compound & case & method & remark & energetically favoured charge state throughout the gap [e] \\
\hline
zinc-blende SiGe & tin–arsenic complex (Sn_Ge–As_Si), an ordered alloy & hybrid DFT (HSE06) & As_Si–Sn_Ge(+1) can rearrange into a lower defect; shallow levels aren't counted & 1 \\